First-principles data

compound; space group; method; remark; magnetic moment [μB/formula unit]
VSn4S10; P-3m1; BEEF-vdW; another spin order may be lower; 1.00
RbSbB6O12; R-3c; r2SCAN+rVV10; -; 0.00